Computed values

## Br2Cs2I4U in P-1, #2
r2SCAN+U results
energy above the convex hull: 10 meV/atom
volumetric mass density: 4.75 g cm⁻³

## CoIrSiTi in F-43m, #216
r2SCAN results
energy above the convex hull: 24 meV/atom
atomization energy per atom: 6.09 eV/atom
volumetric mass density: 10.4 g cm⁻³
formation energy E_f calculated with spin–orbit coupling (SOC): -0.787 eV/atom